Calculated properties

With DFT (r2SCAN), we obtain for Ni5Al2 in Cccm, #66 a net moment of 0.00 μB per formula unit.
Calculations on fluorite-type PtSn2 in Fm-3m with r2SCAN+rVV10 yield a net magnetic moment of 0.00 μB per formula unit.
With r2SCAN+rVV10, we obtain for Th2HfZr3Se6S6 in P-1, #2 a magnetic moment of 0.00 μB/formula unit.
With r2SCAN+rVV10, we obtain for BaTiN2 in P4/nmm, #129 a magnetic moment per formula unit of 0.00 μB.
Calculations on LuIrGe in Pnma, #62 with DFT-PBE yield a net moment of 0.00 μB per formula unit.
Calculations on HfMo2O6 in P42/mnm with DFT (r2SCAN) yield a magnetic moment per formula unit of 4.00 μB.
With DFT-PBEsol, we obtain for Co3GaC in Pm-3m, #221 a net magnetic moment of 0.00 μB/formula unit.
With WC, we obtain for Fe2Pt3Ni in P2/m, #10 (remark: another spin order may be lower) a total spin moment per formula unit of 7.75 μB.
Calculations on Fe2GaB2 in P2/m, #10 with TPSS (remark: another spin order may be lower) yield a magnetic moment per formula unit of 2.79 μB.
With r2SCAN+U, we obtain for Ac5Mo2O12 in C2/m, #12 a magnetic moment of 0.00 μB/formula unit.
With revTPSS, we obtain for K2NbRuO6 in P4/mmm, #123 (remark: other calculations of this phase find no net moment) a total spin moment of 1.07 μB per formula unit.
Calculations on Li3TlSe in I4/mmm with DFT-PBE yield a net magnetic moment of 0.00 μB/formula unit.
Calculations on KAc3SnS7 in P6_3, #173 with r2SCANh yield a magnetic moment of 0.00 μB/formula unit.
With DFT (LDA), we obtain for rutile VO2 a total magnetic moment of 0.98 μB per formula unit.
Calculations on Cs2MgMnF6 in R3m, #160 with PBE+U yield a magnetic moment per formula unit of 0.00 μB.
Calculations on Sc11Pt4In9 in Cmmm, #65 with DFT (r2SCAN) yield a total magnetic moment of 0.67 μB per formula unit.
With r2SCAN+rVV10, we obtain for CdIn4Sb4Se in R3m, #160 a total spin moment per formula unit of 0.00 μB.
With DFT (LDA), we obtain for Na5C2H3Cl5 in P2/m, #10 a net moment of 0.00 μB/formula unit.
With DFT (r2SCAN), we obtain for SrPdAs in P6_3/mmc, #194 a total spin moment of 0.00 μB per formula unit.
Calculations on LaSnGe in Cmcm, #63 with r2SCAN+rVV10 yield a magnetic moment of 0.00 μB per formula unit.
Calculations on MgZnV4O10 in Amm2 with r2SCAN+U yield a net magnetic moment of 0.00 μB per formula unit.
Calculations on BaSrMnSnO6 in P3m1, #156 with DFT (r2SCAN) (remark: another spin order may be lower) yield a net moment per formula unit of 3.0 μB.
Calculations on MnPd5 in P-62m, #189 with LDA (VWN) (remark: not the ground state) yield a magnetic moment of 4.85 μB/formula unit.
With r2SCAN+rVV10, we obtain for LaCrSb3 in Pbcm, #57 a magnetic moment of 0.00 μB per formula unit.